LaY6Al2 (C2/m)
functional: DFT-r2SCAN
energy above the hull (EAH): 46 meV per atom
cohesive energy (E_coh): 4.16 eV atom⁻¹
DOS at the Fermi level: 0.53 per eV per atom
unrenormalised electronic heat capacity coefficient: 11.25 mJ/(mol K²)
theoretical density: 4.46 g/cm^3

YPd (Cmcm)
functional: DFT-r2SCAN
energy above the hull (EAH): 0.0 meV per atom
cohesive energy (E_coh): 5.03 eV atom⁻¹
DOS at the Fermi level: 0.65 per eV per atom
unrenormalised electronic heat capacity coefficient: 3.06 mJ/(mol K²)
theoretical density: 7.27 g/cm^3

RuZn8 (I4/mmm)
functional: DFT-r2SCAN
energy above the hull (EAH): 98 meV per atom
cohesive energy (E_coh): 2.04 eV atom⁻¹
DOS at the Fermi level: 0.31 per eV per atom
unrenormalised electronic heat capacity coefficient: 6.48 mJ/(mol K²)
theoretical density: 8.36 g/cm^3

ZrFeB4 (Pbam)
functional: DFT-r2SCAN
energy above the hull (EAH): 0.0 meV per atom
cohesive energy (E_coh): 6.49 eV atom⁻¹
DOS at the Fermi level: 0.24 per eV per atom
unrenormalised electronic heat capacity coefficient: 3.42 mJ/(mol K²)
theoretical density: 5.98 g/cm^3

La2Rh4Sb3Te (P-4m2)
functional: DFT-r2SCAN
energy above the hull (EAH): 83 meV per atom
cohesive energy (E_coh): 4.87 eV atom⁻¹
DOS at the Fermi level: 0.66 per eV per atom
unrenormalised electronic heat capacity coefficient: 15.6 mJ/(mol K²)
theoretical density: 8.93 g/cm^3
spin-orbit-corrected formation energy per atom: -0.910 eV atom⁻¹

Sc3RhPd2Sn3 (P-62m)
functional: DFT-r2SCAN
energy above the hull (EAH): 0.0 meV per atom
cohesive energy (E_coh): 4.86 eV atom⁻¹
DOS at the Fermi level: 0.29 per eV per atom
unrenormalised electronic heat capacity coefficient: 6.21 mJ/(mol K²)
theoretical density: 7.79 g/cm^3
spin-orbit-corrected formation energy per atom: -0.915 eV atom⁻¹

Gd5Bi3 (P63/mcm)
functional: r2SCAN+rVV10
energy above the hull (EAH): 0.0 meV per atom
cohesive energy (E_coh): 4.55 eV atom⁻¹
DOS at the Fermi level: 0.37 per eV per atom
unrenormalised electronic heat capacity coefficient: 7.04 mJ/(mol K²)
theoretical density: 9.88 g/cm^3
spin-orbit-corrected formation energy per atom: -0.889 eV atom⁻¹

SrCaAu2As2 (P-3m1)
functional: DFT-r2SCAN
energy above the hull (EAH): 0.0 meV per atom
cohesive energy (E_coh): 3.77 eV atom⁻¹
DOS at the Fermi level: 0.03 per eV per atom
unrenormalised electronic heat capacity coefficient: 0.48 mJ/(mol K²)
theoretical density: 7.90 g/cm^3
spin-orbit-corrected formation energy per atom: -1.035 eV atom⁻¹

Sc4In5 (I4/mmm)
functional: DFT-r2SCAN
energy above the hull (EAH): 118 meV per atom
cohesive energy (E_coh): 3.53 eV atom⁻¹
DOS at the Fermi level: 0.69 per eV per atom
unrenormalised electronic heat capacity coefficient: 14.67 mJ/(mol K²)
theoretical density: 6.05 g/cm^3

Np2AsH2S (P-3m1)
functional: DFT-r2SCAN
energy above the hull (EAH): 11 meV per atom
cohesive energy (E_coh): 4.45 eV atom⁻¹
DOS at the Fermi level: 0.88 per eV per atom
unrenormalised electronic heat capacity coefficient: 12.42 mJ/(mol K²)
theoretical density: 9.74 g/cm^3
spin-orbit-corrected formation energy per atom: -1.224 eV atom⁻¹

NiIr4 (R-3m)
functional: DFT-r2SCAN
energy above the hull (EAH): 28 meV per atom
cohesive energy (E_coh): 6.61 eV atom⁻¹
DOS at the Fermi level: 1.03 per eV per atom
unrenormalised electronic heat capacity coefficient: 12.20 mJ/(mol K²)
theoretical density: 20.19 g/cm^3
spin-orbit-corrected formation energy per atom: 0.013 eV atom⁻¹

TiTaMn2Rh2Al2 (P-4m2)
functional: DFT-r2SCAN
energy above the hull (EAH): 83 meV per atom
cohesive energy (E_coh): 5.23 eV atom⁻¹
DOS at the Fermi level: 0.05 per eV per atom
unrenormalised electronic heat capacity coefficient: 0.88 mJ/(mol K²)
theoretical density: 9.07 g/cm^3
spin-orbit-corrected formation energy per atom: -0.587 eV atom⁻¹

B2 MnNi (Pm-3m)
functional: DFT-r2SCAN
energy above the hull (EAH): 0.0 meV per atom
cohesive energy (E_coh): 4.23 eV atom⁻¹
DOS at the Fermi level: 0.51 per eV per atom
unrenormalised electronic heat capacity coefficient: 2.40 mJ/(mol K²)
theoretical density: 7.57 g/cm^3
experimental value: MnNi (L1_0, P4/mmm): Sommerfeld coefficient = 0.62 mJ/(mol K²) (low-temperature specific heat)

CaRh3Si7 (R-3c)
functional: DFT-r2SCAN
energy above the hull (EAH): 15 meV per atom
cohesive energy (E_coh): 5.26 eV atom⁻¹
DOS at the Fermi level: 0.23 per eV per atom
unrenormalised electronic heat capacity coefficient: 6.1 mJ/(mol K²)
theoretical density: 5.47 g/cm^3

Li2CaUTe4 (P2/m)
functional: r2SCAN+rVV10
energy above the hull (EAH): 44 meV per atom
cohesive energy (E_coh): 3.95 eV atom⁻¹
DOS at the Fermi level: 0.24 per eV per atom
unrenormalised electronic heat capacity coefficient: 4.48 mJ/(mol K²)
theoretical density: 5.73 g/cm^3
spin-orbit-corrected formation energy per atom: -1.267 eV atom⁻¹

La2IrZn2 (C2/m)
functional: DFT-r2SCAN
energy above the hull (EAH): 12 meV per atom
cohesive energy (E_coh): 4.15 eV atom⁻¹
DOS at the Fermi level: 0.70 per eV per atom
unrenormalised electronic heat capacity coefficient: 8.25 mJ/(mol K²)
theoretical density: 8.14 g/cm^3
spin-orbit-corrected formation energy per atom: -0.550 eV atom⁻¹

LaIrSiH (P4/nmm)
functional: DFT-r2SCAN
energy above the hull (EAH): 0.0 meV per atom
cohesive energy (E_coh): 5.51 eV atom⁻¹
DOS at the Fermi level: 0.39 per eV per atom
unrenormalised electronic heat capacity coefficient: 3.72 mJ/(mol K²)
theoretical density: 8.85 g/cm^3
spin-orbit-corrected formation energy per atom: -0.990 eV atom⁻¹

Y2RhIr4Ge3 (P-4m2)
functional: DFT-r2SCAN
energy above the hull (EAH): 81 meV per atom
cohesive energy (E_coh): 6.14 eV atom⁻¹
DOS at the Fermi level: 0.43 per eV per atom
unrenormalised electronic heat capacity coefficient: 10.2 mJ/(mol K²)
theoretical density: 11.89 g/cm^3
spin-orbit-corrected formation energy per atom: -0.744 eV atom⁻¹

LaFeGeN (P4/nmm)
functional: DFT-r2SCAN
energy above the hull (EAH): 0.0 meV per atom
cohesive energy (E_coh): 5.14 eV atom⁻¹
DOS at the Fermi level: 0.33 per eV per atom
unrenormalised electronic heat capacity coefficient: 3.08 mJ/(mol K²)
theoretical density: 7.12 g/cm^3

Ag8Te (I4/mmm)
functional: DFT-r2SCAN
energy above the hull (EAH): 58 meV per atom
cohesive energy (E_coh): 2.78 eV atom⁻¹
DOS at the Fermi level: 0.27 per eV per atom
unrenormalised electronic heat capacity coefficient: 5.76 mJ/(mol K²)
theoretical density: 9.84 g/cm^3
spin-orbit-corrected formation energy per atom: 0.026 eV atom⁻¹

Sc5Ir4Au (P4/mmm)
functional: DFT-r2SCAN
energy above the hull (EAH): 0.0 meV per atom
cohesive energy (E_coh): 6.28 eV atom⁻¹
DOS at the Fermi level: 0.28 per eV per atom
unrenormalised electronic heat capacity coefficient: 6.6 mJ/(mol K²)
theoretical density: 11.54 g/cm^3
spin-orbit-corrected formation energy per atom: -1.065 eV atom⁻¹

LaFe6Al6 (Immm)
functional: DFT-r2SCAN
energy above the hull (EAH): 53 meV per atom
cohesive energy (E_coh): 4.37 eV atom⁻¹
DOS at the Fermi level: 0.49 per eV per atom
unrenormalised electronic heat capacity coefficient: 14.9 mJ/(mol K²)
theoretical density: 5.50 g/cm^3

Ba2RhAuGe (P4/nmm)
functional: DFT-r2SCAN
energy above the hull (EAH): 64 meV per atom
cohesive energy (E_coh): 4.08 eV atom⁻¹
DOS at the Fermi level: 0.73 per eV per atom
unrenormalised electronic heat capacity coefficient: 8.55 mJ/(mol K²)
theoretical density: 6.88 g/cm^3
spin-orbit-corrected formation energy per atom: -0.710 eV atom⁻¹

Ca3Ga2Si (Pnma)
functional: DFT-r2SCAN
energy above the hull (EAH): 82 meV per atom
cohesive energy (E_coh): 3.26 eV atom⁻¹
DOS at the Fermi level: 0.61 per eV per atom
unrenormalised electronic heat capacity coefficient: 8.58 mJ/(mol K²)
theoretical density: 3.08 g/cm^3

Sr2NiPtO6 (Cm)
functional: r2SCAN+U
energy above the hull (EAH): 42 meV per atom
DOS at the Fermi level: 0.51 per eV per atom
unrenormalised electronic heat capacity coefficient: 12.1 mJ/(mol K²)
theoretical density: 7.13 g/cm^3
spin-orbit-corrected formation energy per atom: -1.821 eV atom⁻¹

Hf5TiRu4 (P4/mmm)
functional: DFT-r2SCAN
energy above the hull (EAH): 18 meV per atom
cohesive energy (E_coh): 6.84 eV atom⁻¹
DOS at the Fermi level: 0.48 per eV per atom
unrenormalised electronic heat capacity coefficient: 11.2 mJ/(mol K²)
theoretical density: 12.8 g/cm^3
spin-orbit-corrected formation energy per atom: -0.686 eV atom⁻¹

Pd5AgAu4 (P4/mmm)
functional: DFT-r2SCAN
energy above the hull (EAH): 20 meV per atom
cohesive energy (E_coh): 3.79 eV atom⁻¹
DOS at the Fermi level: 0.46 per eV per atom
unrenormalised electronic heat capacity coefficient: 10.8 mJ/(mol K²)
theoretical density: 14.7 g/cm^3
spin-orbit-corrected formation energy per atom: -0.097 eV atom⁻¹

Fe5Rh2Pd2 (C2/m)
functional: DFT-r2SCAN
energy above the hull (EAH): 136 meV per atom
cohesive energy (E_coh): 4.76 eV atom⁻¹
DOS at the Fermi level: 0.71 per eV per atom
unrenormalised electronic heat capacity coefficient: 15.12 mJ/(mol K²)
theoretical density: 9.62 g/cm^3

Rh4B3 (R-3m)
functional: DFT-r2SCAN
energy above the hull (EAH): 0.0 meV per atom
cohesive energy (E_coh): 6.16 eV atom⁻¹
DOS at the Fermi level: 0.43 per eV per atom
unrenormalised electronic heat capacity coefficient: 7.14 mJ/(mol K²)
theoretical density: 9.65 g/cm^3

Ti2PtSi2 (C2/m)
functional: DFT-r2SCAN
energy above the hull (EAH): 86 meV per atom
cohesive energy (E_coh): 5.75 eV atom⁻¹
DOS at the Fermi level: 0.58 per eV per atom
unrenormalised electronic heat capacity coefficient: 6.85 mJ/(mol K²)
theoretical density: 7.63 g/cm^3
spin-orbit-corrected formation energy per atom: -0.868 eV atom⁻¹

Ca2Au (Pnma)
functional: DFT-r2SCAN
energy above the hull (EAH): 5 meV per atom
cohesive energy (E_coh): 3.17 eV atom⁻¹
DOS at the Fermi level: 0.70 per eV per atom
unrenormalised electronic heat capacity coefficient: 4.95 mJ/(mol K²)
theoretical density: 5.36 g/cm^3
spin-orbit-corrected formation energy per atom: -0.658 eV atom⁻¹

YMg4Rh5 (P4/mmm)
functional: DFT-r2SCAN
energy above the hull (EAH): 30 meV per atom
cohesive energy (E_coh): 4.35 eV atom⁻¹
DOS at the Fermi level: 0.43 per eV per atom
unrenormalised electronic heat capacity coefficient: 10.0 mJ/(mol K²)
theoretical density: 7.37 g/cm^3